Calculated properties

At the r2SCAN+rVV10 level, orthorhombic TiSCl (Pmmn, orthorhombic) shows a total spin moment of 0.00 μB per formula unit. According to r2SCAN+rVV10, triclinic CsHg4Ga5Se12 (cesium mercury gallium selenide) (P1, triclinic) has a total spin moment of 0.00 μB per formula unit. According to r2SCAN+rVV10, cubic Nb3Sb2Te5 (I-43m, cubic) has a total spin moment of 0.00 μB per formula unit. At the LDA level, oxyvanite (trivanadium pentoxide) shows a total spin moment of 4.62 μB per formula unit. According to r2SCAN+U, triclinic Li2Mn3P9O28 (P-1, triclinic) has a total spin moment of 0.00 μB per formula unit. According to r²SCAN, tetragonal intermetallic Ni2Pd9Zn (P4/mmm, tetragonal) has a total spin moment of 4.13 μB per formula unit. At the r2SCAN+U level, triclinic Co3Mn3W2O12 (cobalt manganese tungsten oxide) (P1, triclinic) (remark: the magnetic order is undecided) shows a total spin moment of 12.0 μB per formula unit. At the PBEsol level, spinel cadmium chromite (remark: in its own antiferromagnetic order) shows a total spin moment of 0.00 μB per formula unit. According to r²SCAN, tetragonal intermetallic HfTiZr4Ga4 (P4/m, tetragonal) (remark: doubtful; another spin order may be lower) has a total spin moment of 3.65 μB per formula unit. According to PBE, rock-salt ScP (Fm-3m) has a total spin moment of 0.00 μB per formula unit. According to r²SCAN, TiFe2B2 (I4/mmm) has a total spin moment of 3.89 μB per formula unit. At the r²SCAN level, Cr2S3 (P-1) shows a total spin moment of 0.00 μB per formula unit. At the r²SCAN level, tetragonal Y2NiOs3Si4 (yttrium nickel osmium silicide) (P-4m2, tetragonal) shows a total spin moment of 0.00 μB per formula unit. At the r²SCAN level, orthorhombic WIrSi (tungsten iridium silicide) (Pnma, orthorhombic) shows a total spin moment of 0.00 μB per formula unit. According to LDA, orthorhombic lithium cuprate (Li2CuO2) (Immm, orthorhombic) (remark: doubtful; other calculations of this phase find no net moment) has a total spin moment of 0.90 μB per formula unit. According to r2SCAN+rVV10, cubic Cs2InSbCl6 (Fm-3m, cubic) has a total spin moment of 0.00 μB per formula unit.